| Compound | Space group | System | Method | Remark | Transverse sound velocity vt of the polycrystalline aggregate [km s⁻¹] | θD from the mean sound velocity [K] |
|---|---|---|---|---|---|---|
| RbLiPtF6 | P-31c | - | DFT-PBEsol | - | 1.597 | 208.7 |
| copper gallium telluride CuGa2Te4 | P-42m, No. 111 | - | DFT (r2SCAN) | - | 1.721 | 185.3 |
| scandium bismuth selenide Sc4Bi3Se | Pm-3m, No. 221 | Immm ordering, 50% unlike pairs | SevenNet-0 (machine-learned potential) | - | 1.791 | 202.6 |
| lithium gold sulfide LiAuS | Cmcm, No. 63 | - | DFT (r2SCAN) | doubtful: it relaxed to a cell whose proportions differ from the given one's by over 8% | 1.198 | 146.5 |
| FeIr3Ga2 | P4/mmm | - | DFT-PBEsol | - | 2.283 | 320.9 |
| La6Ge2SeS3 | C2, No. 5 | - | PET-OMAD-S (machine-learned potential) | - | 1.842 | 206.2 |
| CsGeN | P4/nmm | - | DFT-PBEsol | - | 1.155 | 121.4 |
| InB4P4Sb | I-4 | - | DFT-PBEsol | - | 4.626 | 619.0 |
| Zn5S3TeSe | P1, No. 1 | - | MACE-MPA-0 (machine-learned potential) | - | 2.458 | 289.1 |
| intermetallic Ta4VMo | I4/mmm, No. 139 | - | DFT (r2SCAN) | - | 2.072 | 271.2 |
| W2Fe3V3Zr2Hf2 | R3m, No. 160 | - | MACE-MPA-0 (machine-learned potential) | - | 2.303 | 304.1 |
| In4S4TeSe | Imm2 | - | PET-OMAD-S (machine-learned potential) | - | 1.571 | 165.7 |